DFT results

When YNiAl [P-62m] is calculated with r²SCAN, the cell volume V is 162.5 Å³ and the number of atoms in the cell is 9.
We ran PBE on EuCaHfTiO₆ [#216] and found that its unit-cell volume (Z = 4) is 516.2 Å³.
When HgSn₈ [#25] is calculated with r²SCAN+rVV10, the unit cell volume is 901.8 Å³ and the number of formula units Z is 3.
We ran HSE06 on BaLi₂Se₂ [#139] and found that its volume of the conventional unit cell is 229.1 Å³ and its number of atoms in the cell is 10.
When Ga₅Al₃Te₈ [#156] is calculated with LDA, the unit cell volume is 463.9 Å³ and the number of atoms in the cell is 16.
When ZnO [F-43m] is calculated with PET-OMat-S+D3(BJ) (machine-learned potential), the conventional cell volume (8 atoms) is 97.00 Å³ and the volume per atom is 12.13 Å³.
We ran MACE-MPA-0 (machine-learned potential) on Mo₉PtNiCu [#99] and found that its unit-cell volume (Z = 1) is 179.1 Å³.
We ran r²SCAN on Np₂Se₃S₂ [#132] and found that its cell volume V (14 atoms) is 312.5 Å³ and its volume per atom is 22.32 Å³.
We ran r²SCAN on RbBiO3 [P3] and found that its conventional cell volume (Z = 6) is 561.6 Å³.
When Ca₂OPo [#129] is calculated with r²SCAN, the unit-cell volume is 192.0 Å³ and the number of atoms in the cell is 8.
We ran MACE-MPA-0+D3(BJ) (machine-learned potential) on Zn₂Cd₃HgO₆ [#1] and found that its cell volume is 181.7 Å³, its number of atoms in the cell is 12 and its volume per atom is 15.14 Å³.
When Ti₃Nb₂Pd [#123] is calculated with PBEsol, the cell volume is 97.41 Å³ and the number of atoms in the cell is 6.
We ran r²SCAN+rVV10 on AgBiP₂Se₆ [#148] and found that its volume of the unit cell (hexagonal axes, Z = 6) is 1540 Å³.
When LiHfS₂ [#160] is calculated with r²SCAN, the cell volume (hexagonal axes) is 214.3 Å³ and the number of atoms in the cell is 12.
We ran PET-OMat-S (machine-learned potential) on HfZr4C2N3 [R-3m] and found that its unit cell volume (hexagonal axes) is 373.2 Å³ and its number of atoms in the cell is 30.
We ran PBEsol on TlGaSb2 [P4/mmm] and found that its unit cell volume is 101.3 Å³ and its number of atoms in the cell is 4.
When Sc2InTe4 [Cmcm] is calculated with r²SCAN, the volume of the conventional unit cell (28 atoms) is 835.2 Å³ and the volume per atom is 29.83 Å³.
When Rb₄KPd₃F₁₂ [#229] is calculated with r²SCAN, the unit cell volume is 670.8 Å³ and the number of atoms in the cell is 40.
When K₂AgAuS₂ [#12] is calculated with PBEsol, the unit cell volume (12 atoms) is 315.0 Å³ and the volume per atom is 26.25 Å³.
We ran r²SCAN on Rb₂PtC₂ [#164] and found that its unit-cell volume is 131.3 Å³, its number of formula units Z is 1 and its volume per atom is 26.27 Å³.
We ran r²SCAN on Ba10Sb4O3 [I4/mmm] and found that its volume of the unit cell is 1143 Å³, its number of atoms in the cell is 34 and its volume per atom is 33.63 Å³.
We ran r²SCAN on SrPtGe₂ [#63] and found that its volume of the unit cell (Z = 4) is 345.4 Å³.
When Cs₂CuF₄ [#14] is calculated with r²SCAN+rVV10, the cell volume (Z = 2) is 289.2 Å³ and the volume per atom is 20.66 Å³.
We ran r²SCAN on CdHg₃BeSe₅ [#44] and found that its unit cell volume is 533.0 Å³ and its number of formula units Z is 2.
When K4ZnSb2 [R-3m] is calculated with vdW-DF2, the volume of the unit cell (hexagonal axes, Z = 3) is 946.7 Å³ and the volume per atom is 45.08 Å³.
We ran r²SCAN+D3(BJ)-ATM+SOC on BiTeF [#156] and found that its volume of the unit cell is 75.56 Å³ and its number of formula units Z is 1.
When RbCaSb [#129] is calculated with r²SCAN, the unit cell volume is 246.8 Å³, the number of atoms in the cell is 6 and the volume per atom is 41.14 Å³.
We ran PBEsol on Zr₃C₂ [#71] and found that its conventional cell volume is 152.9 Å³ and its number of atoms in the cell is 10.
We ran r²SCAN on CsLi₃F₄ [#190] and found that its cell volume is 245.0 Å³ and its number of formula units Z is 2.
We ran PET-OMat-S (machine-learned potential) on RuCu₈ [#139] and found that its volume of the conventional unit cell is 218.6 Å³ and its number of atoms in the cell is 18.
When Ba₄Co₂NbMoO₁₂ [#65] is calculated with r²SCAN+U, the unit cell volume (40 atoms) is 532.4 Å³.
We ran r²SCAN+U on ZnFeGeO₄ [#91] and found that its unit cell volume (28 atoms) is 297.9 Å³.